First-principles data

HSE06 hybrid DFT gives V_{Si} in IrSiS (P2₁/c) a transition level ε(+1/0) measured from the VBM of 0.26 eV, a transition level ε(+1/0) measured down from the CBM of 1.55 eV, a transition level ε(0/-1) measured from the VBM of 0.75 eV, a transition level ε(0/-1) measured down from the CBM of 1.06 eV, a transition level ε(-1/-2) measured from the VBM of 1.24 eV and a transition level ε(-1/-2) measured down from the CBM of 0.57 eV.
r2SCAN meta-GGA gives V₃Ni₇ intermetallic (C2/m) a ρλ along the worst axis of 40.4 ×10⁻¹⁶ Ω m² and a degree of spin polarization of the current of 8 %.
r2SCAN meta-GGA gives Ba2MgInZn2Ga4 (C222) (-1.5% biaxial strain in the (001) plane) a frequency of the lowest Γ-point optical mode (negative values denote imaginary frequencies) of 57.98 1/cm.
r2SCAN meta-GGA predicts that LiSbB₂O₆ (P2₁/c) has a magnitude of CQ(Sb) of 33.0 MHz, a highest Sb NQR frequency of 8.79 MHz, a principal component of the electric field gradient at the boron site of 2.87 ×10²¹ V/m², an asymmetry parameter η of the B EFG tensor of 0.06, a magnitude of CQ(B) of 2.82 MHz and a highest B NQR frequency of 1.41 MHz.
r2SCAN meta-GGA gives Pd₄AuIn₃ intermetallic (P4/mmm) an In 5p orbital occupancy per atom of 2.1 and an occupied In 5p band centre relative to EF of -3.90 eV.
r2SCAN meta-GGA predicts that V₆RuIr₅ intermetallic (P2/m) has an E_form of -0.5 eV atom⁻¹.
PET-OMAD-S (machine-learned potential) gives sulvanite-type VCu₃Te₄ an E_form of -0.2 eV atom⁻¹.
r2SCAN meta-GGA predicts that the yttrium aluminum silicide YAlSi (P6̄m2) has a CIELAB lightness L* of 82, an a* coordinate in CIELAB color space of -2, a CIELAB yellow-blue coordinate b* of 11 and a CIE 1976 a,b chroma of 12.
HSE06+D3(BJ) predicts that the zirconium tin sulfide ZrSn₃S₈ (R3̄m) (in the ZrSn₃Se₈ lattice) has a calculated band-gap energy of 1.3 eV.
r2SCAN meta-GGA predicts that ZrCo5Zn7 (Imm2) has a ρλ along the worst axis of 19.7 ×10⁻¹⁶ Ω m² and a degree of spin polarization of the current of 51 %.
r2SCAN+rVV10 predicts that MnTeBr (Pmmn) has an E_form of -0.7 eV atom⁻¹.
r2SCAN+U predicts that the sodium calcium uranium fluoride Na₂CaUF₈ (I4̄m2) has a cell volume per atom of 14 Å³ per atom.
r2SCAN meta-GGA predicts that Sc3MgSi (Cmcm) (remark: the magnetic order is undecided) has a maximum on-site magnetic moment of 0.29 μB, a magnetic polarization J of 0.16 T, an absolute DOS spin polarization at EF of 8 % and an energy change from FM to the most stable non-FM ordering of 3 meV per magnetic atom.
r2SCAN+U predicts that the titanium vanadium oxide TiV₂O₄ (Cmmm) has a ρ of 4.59 g cm⁻³.
HSE06 hybrid DFT gives Sc2SiSe (I41/amd) an E_form of -1.3 eV atom⁻¹.
r2SCAN meta-GGA predicts that ZnO (0001) contacted by CoIn₂ has a specific interfacial energy of 0.82 J/m².